Simulation summary

Within MACE-MPA-0 (machine-learned potential), Nb3Mo2Rh (Cmmm) (remark: without LO-TO splitting) is found to have a highest optical phonon frequency at Γ of 246 cm-1. Within HSE06 + SOC, valence-band holes in ZnSnTeO6 (P321) is found to have a Seebeck coefficient at 600 K and a carrier concentration of 1e+18 cm⁻³ of 815 μV/K, a Seebeck coefficient at 600 K and a carrier concentration of 1e+19 cm⁻³ of 617 μV/K, a Seebeck coefficient at 600 K and a carrier concentration of 1e+20 cm⁻³ of 419 μV/K and a Seebeck coefficient at 600 K and a carrier concentration of 1e+21 cm⁻³ of 225 μV/K. Within r2SCAN+rVV10 shifted to the HSE06 gap, Ag2TcCl6 (R-3) is found to have a calculated energy difference ΔE (absorption onset minus band gap) of 0.09 eV, an energy at which direct absorption first reaches 10 per micrometre of 2.88 eV, a direct contribution to the absorption coefficient at 589 nm of 0.00 per μm and a photovoltaic efficiency limit of a 0.5 μm film from direct optical transitions of 8.3 %. K2GeSiB6 (R3m) was studied in r²SCAN, where its calculated density equals 3.08 g/cm^3, its E_hull (compound itself excluded from the hull) equals 42 meV atom⁻¹ and its cohesive energy of the solid equals 4.83 eV atom⁻¹. Within r2SCAN+rVV10, Ba2MnGaS5 (Cmc21) is found to have an average Bader volume of Ba of 25.5 Å³, an average Bader volume of Mn of 10.9 Å³, an average Bader volume of Ga of 12.8 Å³ and an average Bader volume of S of 28.9 Å³. Y2In5Sn (Pbam) was studied in r²SCAN, where its ρλ along the worst axis equals 16.9 ×10⁻¹⁶ Ω m². Within r2SCAN+rVV10, Cm4O3Br4 (Pmm2) is found to have an energy above the convex hull of 13 meV atom⁻¹, a cohesive energy of the solid of 5.59 eV atom⁻¹, a calculated density of 9.21 g/cm^3, a M_tot of 0.00 μB per formula unit and a formation enthalpy with spin-orbit coupling of -2.736 eV atom⁻¹. Within r2SCAN+rVV10, K3La2CeTe6 (C2/m) is found to have an energy above the convex hull of 0.0 meV atom⁻¹, a cohesive energy of the solid of 4.27 eV atom⁻¹, a calculated density of 4.72 g/cm^3 and a formation enthalpy with spin-orbit coupling of -1.712 eV atom⁻¹. Co4Pd5 (I4/mmm) was studied in EAM (force field), where its Voigt–Reuss–Hill shear modulus equals 62.45 GPa, its modulus of elasticity (Hill average) equals 169.3 GPa, its C11 equals 298.4 GPa, its C12 equals 114.9 GPa, its C13 equals 171.4 GPa and its C33 equals 245.1 GPa. Cu2CdGeSe2S2 (C2) was studied in r²SCAN, where its bulk modulus B equals 70 GPa. Within HSE06, Ga2GeTe (I-42d) is found to have a calculated minimum direct band gap of 1.14 eV and a calculated electronic band gap Eg with SOC included of 0.95 eV. Within r²SCAN, Na3AgPu2S6 (C2/m) is found to have a mean atomic volume of 22.5 Å³ per atom.